First-principles data

Within r2SCAN+D4, a neutral Al-on-Ga antisite in GaAlPSb in P-4m2 (32-atom cell, from the pure elements) is found to have a defect formation energy of -0.24 eV. Within r2SCAN, K2AgCl2F2 in Cmce is found to have a mean combined spin moment of each Ag atom and the polarization it induces of 1 Bohr magnetons. Within PET-OMAD-S (machine-learned potential), Ti<sub>2</sub>Ru<sub>3</sub>RhAl<sub>2</sub> in P4/mmm is found to have a lowest q = 0 optical phonon frequency ν<sub>opt</sub> (minus sign if imaginary) of 88.69 1/cm. BeTe in P-3m1 was studied in TASK, where its calculated band gap E<sub>g</sub> equals 2.94 eV. As measured, BeTe (F-43m) has a band gap of 2.8 eV (indirect).